tetragonal Th-Rh-Pd compound ThRhPd2 (P4/mmm); phonons alone in PBEsol, at 300 K; electron mean free path at 300 K 16.8 nm
trigonal lithium yttrium copper phosphide LiYCu2P2 (P-3m1); phonons alone in PBEsol, at 300 K; electron mean free path at 300 K 24.0 nm